| compound | space group | functional | result | experiment |
|---|---|---|---|---|
| MgB4O7 | Cmcm | r²SCAN shifted to the HSE06 gap | refractive index at 589 nm (along a) 1.67; refractive index at 589 nm (along b) 1.68; refractive index at 589 nm (along c) 1.68 | - |
| potassium tin selenide K4SnSe4 | Pnma | r²SCAN+rVV10 shifted to the HSE06 gap | refractive index at 589 nm (along a) 2.18; refractive index at 589 nm (along b) 2.14; refractive index at 589 nm (along c) 2.18 | - |
| KCmS2 | R-3m | r²SCAN+rVV10 shifted to the HSE06 gap | refractive index at 589 nm (across c) 2.42; refractive index at 589 nm (along c) 2.23 | - |
| Ba8PN3Br4 | R-3m | r²SCAN+rVV10 shifted to the HSE06 gap | refractive index at 589 nm (across c) 2.49; refractive index at 589 nm (along c) 2.44 | - |
| zirconium vanadium oxide ZrVO4 | Cmmm | r²SCAN+U shifted to the HSE06 gap | refractive index at 589 nm (along a) 2.44; refractive index at 589 nm (along b) 2.29; refractive index at 589 nm (along c) 2.48 | - |
| rubidium gold iodide Rb2AuI | R-3m | r²SCAN+rVV10 shifted to the HSE06 gap | refractive index at 589 nm (across c) 2.01; refractive index at 589 nm (along c) 1.99 | - |
| InScTeO6 | P312 | r²SCAN shifted to the HSE06 gap | refractive index at 589 nm (across c) 2.00; refractive index at 589 nm (along c) 1.95 | - |
| Tl2I3O9 | P-1 | r²SCAN shifted to the HSE06 gap | refractive index at 589 nm (at 51° from b) 2.08; refractive index at 589 nm (at 33° from a) 2.21; refractive index at 589 nm (nearly perpendicular to the ab plane) 2.24 | - |
| Er2Se3O9 | P-1 | r²SCAN shifted to the HSE06 gap | refractive index at 589 nm (at 23° from b) 1.81; refractive index at 589 nm (at 15° from a) 1.85; refractive index at 589 nm (at 43° from c) 1.95 | - |
| AgFe2F8 | C2/m | r²SCAN+U shifted to the HSE06 gap | refractive index at 589 nm (along b) 1.68; refractive index at 589 nm (at 43° from c) 1.74; refractive index at 589 nm (at 33° from a) 1.97 | - |
| K3H2I3 | C2/m | r²SCAN shifted to the HSE06 gap + SOC | refractive index at 589 nm (at 18° from c) 1.69; refractive index at 589 nm (along b) 1.70; refractive index at 589 nm (at 28° from a) 1.72 | - |
| Rb2ZnBr4 | Pnma | r²SCAN+rVV10 shifted to the HSE06 gap | refractive index at 589 nm (along a) 1.76; refractive index at 589 nm (along b) 1.75; refractive index at 589 nm (along c) 1.74 | - |
| barium nickel palladium oxide BaNiPdO4 | Imma | r²SCAN+U shifted to the HSE06 gap | refractive index at 589 nm (along a) 2.44; refractive index at 589 nm (along b) 2.66; refractive index at 589 nm (along c) 2.72 | - |
| AgTl2BrCl3 | Amm2 | r²SCAN+rVV10 shifted to the HSE06 gap | refractive index at 589 nm (along a) 1.99; refractive index at 589 nm (along b) 2.21; refractive index at 589 nm (along c) 2.23 | - |
| copper iron gold oxide CuFeAu2O6 | C2/c | r²SCAN+U shifted to the HSE06 gap | refractive index at 589 nm (along b) 3.46; refractive index at 589 nm (at 38° from a) 3.71; refractive index at 589 nm (at 38° from c) 3.90 | - |
| GdI2Cl | C2/m | r²SCAN+rVV10 shifted to the HSE06 gap | refractive index at 589 nm (at 46° from c) 1.91; refractive index at 589 nm (along b) 1.93; refractive index at 589 nm (at 27° from a) 2.02 | - |
| LaTaO4 | Pbca | r²SCAN shifted to the HSE06 gap | refractive index at 589 nm (along a) 2.12; refractive index at 589 nm (along b) 2.17; refractive index at 589 nm (along c) 2.15 | - |
| bismuth oxide Bi2O3 | P1 | r²SCAN shifted to the HSE06 gap | refractive index at 589 nm (at 43° from c) 2.49; refractive index at 589 nm (at 23° from a) 2.57; refractive index at 589 nm (at 53° from c) 2.60 | - |
| rubidium beryllium oxide Rb4BeO3 | P-1 | r²SCAN shifted to the HSE06 gap | refractive index at 589 nm (at 53° from b) 1.73; refractive index at 589 nm (at 12° from c) 1.74; refractive index at 589 nm (at 28° from a) 1.77 | - |
| Sc2SeS2 | Immm | r²SCAN shifted to the HSE06 gap | refractive index at 589 nm (along a) 3.09; refractive index at 589 nm (along b) 2.81; refractive index at 589 nm (along c) 2.97 | - |
| USbS4 | P2/m | r²SCAN+rVV10 shifted to the HSE06 gap | refractive index at 589 nm (along a) 2.73; refractive index at 589 nm (along b) 3.49; refractive index at 589 nm (along c) 3.75 | - |
| Ba4Sb2O | I4mm | r²SCAN+rVV10 shifted to the HSE06 gap | refractive index at 589 nm (across c) 3.21; refractive index at 589 nm (along c) 3.79 | - |
| thallium silver magnesium sulfide TlAgMg2S4 | I-42m | r²SCAN shifted to the HSE06 gap | refractive index at 589 nm (across c) 2.81; refractive index at 589 nm (along c) 2.62 | - |
| Rb5AgO5C | Pmm2 | r²SCAN+rVV10 shifted to the HSE06 gap | refractive index at 589 nm (along a) 1.63; refractive index at 589 nm (along b) 1.77; refractive index at 589 nm (along c) 1.68 | - |
| cobalt manganese bromide CoMnBr4 | C2/m | r²SCAN+U+rVV10 shifted to the HSE06 gap | refractive index at 589 nm (perpendicular to the bc plane) 1.99; refractive index at 589 nm (along c) 2.05; refractive index at 589 nm (along b) 2.05 | - |
| BiTlGeS3 | P21/m | r²SCAN shifted to the HSE06 gap + SOC | refractive index at 589 nm (at 16° from a) 3.93; refractive index at 589 nm (at 29° from c) 4.08; refractive index at 589 nm (along b) 4.39 | - |
| C13H10CdCl2N6 | P-1 | r²SCAN+rVV10 shifted to the HSE06 gap | refractive index at 589 nm (at 49° from c) 1.59; refractive index at 589 nm (at 32° from b) 2.01; refractive index at 589 nm (at 47° from c) 2.05 | - |
| LiAc3V2O9 | C2 | r²SCAN+U shifted to the HSE06 gap | refractive index at 589 nm (at 18° from a) 2.25; refractive index at 589 nm (along b) 2.34; refractive index at 589 nm (at 19° from c) 2.35 | - |
| rubidium neptunium oxide RbNp3O9 | Pm | r²SCAN shifted to the HSE06 gap | refractive index at 589 nm (perpendicular to the ab plane) 2.13; refractive index at 589 nm (along a) 2.20; refractive index at 589 nm (along b) 2.28 | - |
| manganese oxide MnO2 | Pbcn | r²SCAN+U shifted to the HSE06 gap | refractive index at 589 nm (along a) 3.10; refractive index at 589 nm (along b) 3.18; refractive index at 589 nm (along c) 3.13 | MnO2 (phase not stated): refractive index = 2.25 (at 589 nm), refractive index = 2.4 |
| yavapaiite-type BaHfP2O8 | - | r²SCAN shifted to the HSE06 gap | refractive index at 589 nm (along b) 1.66; refractive index at 589 nm (at 29° from a) 1.67; refractive index at 589 nm (at 32° from c) 1.70 | - |
| PbKB5O9 | P21/c | r²SCAN shifted to the HSE06 gap | refractive index at 589 nm (along b) 1.68; refractive index at 589 nm (at 30° from c) 1.69; refractive index at 589 nm (at 34° from a) 1.71 | - |